First-principles data

| Formula | Space group | Theory | Magnetic moment [μB per formula unit] |
|---|---|---|---|
| PdAgNaSe2 | Cmc21, no. 36 | r²SCAN+rVV10 | 0.00 |
| titanium sesquioxide | P21, no. 4 | r²SCAN+U | 2.0 |
| Ti2Ba2Te5 | I4/mmm, no. 139 | r²SCAN | 0.00 |
| chalcopyrite-type BeSiP2 | - | HSE06+D3 | 0.00 |
| KSbB2O6 | R-3, no. 148 | r²SCAN | 0.00 |
| LuBi15O24 | P1 | r²SCANh | 0.00 |
| AlTi3B4 | Pmmm, no. 47 | r²SCAN | 0.00 |
| La5Ni3In2 | I213 | PBE | 0.00 |
| V3LiOF11 | P21, no. 4 | r²SCAN+U+rVV10 | 0.00 |
| MnCo4Ga5 | P4/mmm | r²SCAN | 0.00 |
| Ra2BiPaO6 | C2/m | r²SCAN | 0.00 |
| sodium ferrate(VI) | Cmcm, no. 63 | PBE | 0.00 |
| Pb2Lu2Bi4O11 | Cm | r²SCAN+U | 0.00 |
| spinel MgRh2O4 | Fd-3m | HSE06 | 0.00 |
| Ra3Ni3O8 | P-3m1 | r²SCAN+U | 6.00 |
| Y2Mg2Co | C2/c | r²SCAN | 0.00 |